DFT results

We ran r²SCAN+rVV10 on C<sub>4</sub>H<sub>2</sub>Cl<sub>2</sub>N<sub>2</sub>S [P2<sub>1</sub>/c] and found that its conduction-band density-of-states effective mass is 7.8 mₑ, its effective density of states at the conduction band edge at 300 K is 5.5e+20 per cm³, its energy separation between the two lowest conduction bands is 0.00 eV, its effective mass of holes is 8.5 mₑ, its hole DOS effective mass is 8.8 mₑ and its valence band effective density of states N<sub>v</sub> at 300 K is 6.5e+20 per cm³.